Compound, Space group, Case, Functional, Remark, Result
B2S3, Cc, -, DFT (r2SCAN), -, stiffness coefficient c46 -4.1 GPa
K2AgAuTe2, P-6m2, temp. 300 K, r2SCAN+rVV10, -, frequency ω at which the normalized cumulative κL reaches 50% 29 cm^-1; frequency ω at which the normalized cumulative κL reaches 90% 75 cm^-1
Mg2Al3CrS8, R-3m, "temperature: 300, mass of: Al, mass: 52.0", "Boltzmann equation in the hybrid HSE06, with Al's mass set to 52", without scattering by spins, "κL along b at 300 K (BTE, HSE06, one element's mass modified) 10.26 W/mK; κ_lat,c (300 K, BTE, HSE06, mass substitution on one element) 11.53 W/mK"
Zn3BeTe4, P-43m, temp. 600 K, r2SCAN+rVV10, -, phonon frequency below which 50% of the heat is carried for a grain size of 100 nm 50 cm^-1; phonon frequency below which 90% of the heat is carried for a grain size of 100 nm 90 cm^-1
Mg2Ir5ZnB2, P4/mbm, -, DFT (r2SCAN), -, lightness in the CIE L*a*b* color space 71; CIELAB a* 7; yellowness (b*) -3; chroma C* 7
LuTiO3 perovskite, -, "V_Lu^{0} defect, Lu-rich", DFT (r2SCAN), -, ΔEf 2.76 eV
Tl3BiSb2Te6, C2/m, -, r2SCAN+rVV10, -, thallium 6s occupation number per atom 1.9; centroid of the occupied Tl 6s PDOS (E_VBM = 0) -5.32 eV; thallium 6p occupation number per atom 1.2; bismuth 6s occupation number per atom 2.0; centroid of the occupied Bi 6s PDOS (E_VBM = 0) -11.15 eV; bismuth 6p occupation number per atom 2.6
Pb2ThF8, C2/m, -, r2SCAN+rVV10, -, EFG Vzz (Pb) 12.2 ×10²¹ V/m²; Pb-site field-gradient asymmetry parameter 0.97; EFG Vzz (Th) -21.8 ×10²¹ V/m²; Th-site field-gradient asymmetry parameter 0.48; magnitude of CQ(Th) 1639 MHz; Th NQR frequency ν_NQR (highest line) 472 MHz